DFT results

V₂MoNbSe₈ in Pmmm was studied in DFT-PBE (remark: doubtful; another spin order may be lower), where its magnetic moment equals 1.91 μB per formula unit.
Ta10CoIr in C2/m was studied in r2SCAN+rVV10 (remark: another spin order may be lower), where its magnetic moment equals 0.82 μB per formula unit.
IrTeF7 in Cmmm was studied in r2SCAN+rVV10, where its magnetic moment equals 0.00 μB per formula unit.
Within DFT-r2SCAN, BaOsF6 in R-3m (remark: another spin order may be lower) is found to have a magnetic moment of 2.0 μB per formula unit.
Mg₅YLa₄ in P4/mmm was studied in DFT-r2SCAN, where its magnetic moment equals 0.02 μB per formula unit.
Within PBE+U, FeLi₂Na₄O₄ in P4₂/nmc (remark: another spin order may be lower) is found to have a magnetic moment of 4.00 μB per formula unit.
Nd₄PbSrO₈ in Amm2 was studied in DFT-r2SCAN (remark: another spin order may be lower), where its magnetic moment equals 12.00 μB per formula unit.
Within DFT-PBE, Pd₂NaB₂ in Fddd is found to have a magnetic moment of 0.00 μB per formula unit.
OsW17S36 in Amm2 was studied in vdW-DF3-opt2, where its magnetic moment equals 0.00 μB per formula unit.
AlOs₃Lu₂ in P6₃/mmc was studied in DFT-r2SCAN, where its magnetic moment equals 1.11 μB per formula unit.
Within DFT-r2SCAN, SnBeZnSiN₄ in Pc is found to have a magnetic moment of 0.00 μB per formula unit.
ScCsCl₃ in P6₃/mmc was studied in r2SCAN+U, where its magnetic moment equals 0.00 μB per formula unit.
Ni₄CoLa in Cmmm was studied in DFT-r2SCAN, where its magnetic moment equals 3.02 μB per formula unit.
Al₃CuNd₄O₁₂ in P-1 was studied in DFT-r2SCAN (remark: 4f moments left out), where its magnetic moment equals 0.00 μB per formula unit.
YBaCuFeO5 in P4mm was studied in r2SCAN-L (remark: not the ground state), where its magnetic moment equals 4.73 μB per formula unit.
Within r2SCAN+rVV10, La₆Ge₂I₃Br₄ in C2/m is found to have a magnetic moment of 0.00 μB per formula unit.
SmLiS₂ in R-3m was studied in DFT-r2SCAN (remark: 4f moments left out), where its magnetic moment equals 0.00 μB per formula unit.
Within r2SCAN+rVV10, CsNbI3 in P63/mmc is found to have a magnetic moment of 0.00 μB per formula unit.
Within DFT-r2SCAN, YCoIn4 in Cmcm is found to have a magnetic moment of 0.00 μB per formula unit.
Within rev-vdW-DF2, CrV₂S₄Se₂ in P3m1 (remark: another spin order may be lower) is found to have a magnetic moment of 1.43 μB per formula unit.
HfGeSe in P4/nmm was studied in r2SCAN+rVV10, where its magnetic moment equals 0.00 μB per formula unit.
InAl₂Co₆Zr₃ in Immm was studied in DFT-r2SCAN (remark: another spin order may be lower), where its magnetic moment equals 3.01 μB per formula unit.
Within r2SCAN+rVV10, Rb2PdSnTe4 in I4/mcm is found to have a magnetic moment of 0.00 μB per formula unit.
In₄CuN₄ in P-6m2 was studied in DFT-r2SCAN (remark: the magnetic order is undecided), where its magnetic moment equals 1.0 μB per formula unit.
Ir₅Mn in P2/m was studied in DFT-r2SCAN, where its magnetic moment equals 0.00 μB per formula unit.
Within DFT-r2SCAN, RhCdF₇ in Cmcm is found to have a magnetic moment of 0.00 μB per formula unit.
Within DFT-PBE, Ru₃V₂Ge₂ in R3m is found to have a magnetic moment of 0.00 μB per formula unit.
Within DFT-r2SCAN, Mo2O3 in R-3c is found to have a magnetic moment of 0.00 μB per formula unit.
Within r2SCAN+rVV10, AgLaSrTe₃ in Pnma is found to have a magnetic moment of 0.00 μB per formula unit.
GaFePdHf in I-4m2 was studied in rev-vdW-DF2, where its magnetic moment equals 0.00 μB per formula unit.
ZnCrZr₂ in P4/mmm was studied in DFT-r2SCAN, where its magnetic moment equals 1.7 μB per formula unit.
Ga₂Ca₆As₂Se₅ in R3m was studied in r2SCAN+rVV10, where its magnetic moment equals 0.00 μB per formula unit.